When a random alloy of SrW0.25Cr0.75O4 (space group I41/a) is calculated with r2SCAN, the mixing energy is 4.3 meV per atom, the interaction parameter Ω is 0.136 eV per shared site, the calculated density is 4.65 g/cm³ and the volume in excess of the Vegard's law prediction is 0.3 %. When Au2 Ba8 P1 (space group #12) is calculated with r2SCAN, the plasma energy ħω_p is 1.17 eV, the root-mean-square Fermi velocity is 2.00 ×10⁵ m/s, the interconnect figure of merit ρλ is 76.6 ×10⁻¹⁶ Ω m², the smallest principal plasma frequency is 1.07 eV, the largest principal value of ωp is 1.26 eV and the ρλ product along the best axis is 68.6 ×10⁻¹⁶ Ω m². When Ge1 Ir1 (space group #62) is calculated with r2SCAN, the ρλ along the worst axis is 18.7 ×10⁻¹⁶ Ω m². We ran r²SCAN+rVV10 on Be2AlNbN4 (space group I-42m) and found that its shear modulus G is 95 GPa and its Young's modulus is 245 GPa. When Cu9Zn2Ga (space group P4/mmm) is calculated with r2SCAN, the average Bader charge of Cu is -0.08 e, the average Bader charge of Zn is 0.23 e and the average Bader charge of Ga is 0.25 e. We ran r²SCAN+U on F6 Hg1 Na2 Ni1 (space group #14) and found that its average atomic basin volume of sodium from Bader analysis is 8.3 Å3, its average atomic basin volume of mercury from Bader analysis is 18.3 Å3, its average atomic basin volume of nickel from Bader analysis is 8.7 Å3 and its average atomic basin volume of fluorine from Bader analysis is 14.3 Å3. We ran r²SCAN+U on F6 Fe1 K2 Tl1 (space group #14) and found that its occupation n_3p per K atom is 6.0, its occupied K 3p band center relative to the valence band maximum is -11.15 eV, its occupation n_6s per Tl atom is 1.9, its occupied Tl 6s band center relative to the valence band maximum is -2.14 eV, its occupation n_6p per Tl atom is 0.4 and its occupied Tl 6p band center relative to the valence band maximum is -3.20 eV. We ran r2SCAN on Ir3 Mg2 Zr2 (space group #166) and found that its Zr 4d partial density of states at the Fermi level per eV per Zr atom is 0.63 and its Ir 5d partial density of states at the Fermi level per eV per Ir atom is 0.28. When SiC (space group P3m1) is calculated with r2SCAN, the rms displacement of C along one axis at 0 K is 4.7 pm, the rms displacement of C along one axis at 300 K is 5.4 pm, the rms displacement of Si along one axis at 0 K is 3.9 pm and the rms displacement of Si along one axis at 300 K is 4.9 pm. We ran r2SCAN on amorphous Si43N27H21C9 at 2.401 g/cm³ (remark: a learned potential made the glass) and found that its εs is 9.276. When the (110) surface plane of Ag1 Pd1 Zn2 (space group #225) (6.5 Å thick layer) is calculated with r²SCAN+D3(BJ), the electron work function is 4.6 eV. We ran r²SCAN+rVV10 on kermesite (Sb2OS2) (absolute temperature 300 K) and found that its 50% thermal conductivity accumulation frequency at 100 nm grain size is 44 cm^-1 and its 90% thermal conductivity accumulation frequency at 100 nm grain size is 365 cm^-1. When the (1-10) surface of Ag4Hg3Sn2Se9 (space group P1) is calculated with r²SCAN+rVV10, the surface formation energy is 0.3 J m⁻². We ran r²SCAN with HSE06 band edges on F incorporated on the O sublattice in Al11 N1 O15 (space group #1) (Wyckoff position 1a at (0.5, 1.0, 0.25), chemical potentials most favourable to the defect) (remark: further charges may be stable) and found that its defect formation energy of the +1 charge state for EF at the valence band edge is -3.25 eV and its defect formation energy of the -1 charge state for EF at the valence band edge is 8.24 eV. When Ga2 Sr1 Tb1 Zn2 (space group #164) is calculated with PBEsol, the calculated density is 6.609 g/cm³, the average nearest-neighbor distance is 2.781 Å, the length of lattice vector a is 4.453 Å, the lattice parameter c is 7.563 Å and the mean bond length between the Tb site and its 12 nearest neighbours is 2.982 Å. When Cu1 Ni1 Sc6 (space group #139) is calculated with r2SCAN, the logarithmic derivative of the magnetic moment with respect to volume is -0.54 and the bulk modulus B is 68.4 GPa.